DFT results

[HSE] CuFeO3 (R-3), temperature: 300: proportion of heat-carrying phonon scattering due to 4-phonon interactions at 300 K (Peierls-Boltzmann equation, HSE06 hybrid functional) = 4.2 %, phonon mean free path at 50% cumulative lattice thermal conductivity at 300 K (BTE, HSE06) = 60.5 nm
[HSE] ScVO3 (Pnma, #62), temperature: 300: proportion of heat-carrying phonon scattering due to 4-phonon interactions at 300 K (Peierls-Boltzmann equation, HSE06 hybrid functional) = 10.4 %, phonon mean free path at 50% cumulative lattice thermal conductivity at 300 K (BTE, HSE06) = 10.9 nm